* monoclinic HfO2 (P21/c, #14), (S_O + N_i) complex: r²SCAN (remark: S_O–N_i(0) can rearrange into a lower defect; S_O–N_i(-1) can rearrange into a lower defect; S_O–N_i can rearrange into a lower defect; a level of S_O–N_i may be missing) metastable acceptor ionization energy (0/−1) 2.13 eV
* beta-Ga2O3 (C2/m, #12), (S_O + Ti_Ga) complex: HSE (remark: S_O–Ti_Ga(+5) may not be converged) metastable (+5/+4) defect level above the top of the valence band 1.51 eV, metastable (+5/+4) defect level below the bottom of the conduction band 2.67 eV
* HfZrO4 (Pc, #7), (Vac_O + Vac_Zr) complex, atomically ordered alloy: PBE0 metastable (−4/−5) defect level above the top of the valence band 5.97 eV
* sapphire (Al2O3), (C_Al + Ge_Al) complex: r²SCAN (remark: C_Al–Ge_Al(-4) can rearrange into a lower defect; C_Al–Ge_Al(-4) has rearranged away from the named sites; the host may rearrange around C_Al–Ge_Al(-4); C_Al–Ge_Al(-4) may not be converged) metastable (−4/−5) defect level above the top of the valence band 7.01 eV